According to r2SCAN, hexagonal WSi2 (space group P6222) has an entropy at 298.15 K of 66.24 J/(mol K). When WSi2 (tetragonal, I4/mmm) is measured, the standard entropy is 64 J/(mol K) (298 K).
According to PET-OMAD-S (machine-learned potential), 2H-AuAlO2 (space group P63/mmc) has an entropy at 298.15 K of 75.88 J/(mol K).
According to PET-OMAD-S (machine-learned potential), NbPd (space group P4/mmm) has an entropy at 298.15 K of 69.54 J/(mol K).
At the PBEsol level, TlSiP (space group R3m) shows an entropy at 298.15 K of 96.03 J/(mol K).
At the PBEsol level, RuPt2 (space group P-3m1) shows an entropy at 298.15 K of 110.25 J/(mol K).
According to PBEsol, rhombohedral BaTiO3 (space group R3m) (at 8 GPa) has an entropy at 298.15 K of 103.35 J/(mol K). In experiments on BaTiO3 (P4mm) at ambient pressure, the standard entropy is 107.9 J/(mol K) (298 K).
According to PET-OMAD-S (machine-learned potential), α-B (at 5 GPa) has an entropy at 298.15 K of 5.065 J/(mol K). When B (rhombohedral, R-3m) at ambient pressure is measured, the standard entropy is 5.9 J/(mol K) (298.15 K).
According to PBEsol, CaAuP (space group P63/mmc) has an entropy at 298.15 K of 109.77 J/(mol K).
According to PBEsol, NbMo3 (space group P4/mmm) has an entropy at 298.15 K of 112.64 J/(mol K).
According to PBEsol, O3-NaScO2 has an entropy at 298.15 K of 73.04 J/(mol K).
At the PBEsol level, Mo2RhPt (space group P4/mmm) shows an entropy at 298.15 K of 129.88 J/(mol K).
At the r2SCAN level, SrAl2Te4 (space group I422) shows an entropy at 298.15 K of 286.09 J/(mol K).
At the r2SCAN level, WC-type MoN (space group P-6m2) shows an entropy at 298.15 K of 38.66 J/(mol K).
According to PBEsol, anti-NiAs-type NbN (at 5 GPa) has an entropy at 298.15 K of 29.92 J/(mol K). Experiment gives NbN (phase not stated) at ambient pressure a standard entropy of 8.25 cal/(mol K) (298 K).
At the PBEsol level, HfZrGe2 (space group P4/mmm) shows an entropy at 298.15 K of 129.36 J/(mol K).
According to PBEsol, VSe (space group P-6m2) has an entropy at 298.15 K of 52.94 J/(mol K).
At the PBEsol level, B2PN (space group R3m) shows an entropy at 298.15 K of 31.280 J/(mol K).
According to PET-OMAD-S (machine-learned potential), ScInN2 (space group I41/amd) has an entropy at 298.15 K of 82.20 J/(mol K).
According to PBEsol, Pt2SSe (space group P-4m2) has an entropy at 298.15 K of 126.96 J/(mol K).
At the PBEsol level, NaNbS2 (space group P63/mmc) shows an entropy at 298.15 K of 96.48 J/(mol K).
According to PBEsol, AgScS2 (space group P3m1) has an entropy at 298.15 K of 141.76 J/(mol K) and a static refractive index n(0) averaged over directions of 2.984.
At the PET-OMAD-S (machine-learned potential) level, Ti2TaSb (space group P4/mmm) shows an entropy at 298.15 K of 131.96 J/(mol K).
At the r2SCAN level, AgCu2Pt (space group P-6m2) shows an entropy at 298.15 K of 155.12 J/(mol K).
According to PBEsol, CaZrN2 (space group R-3m) has an entropy at 298.15 K of 72.32 J/(mol K).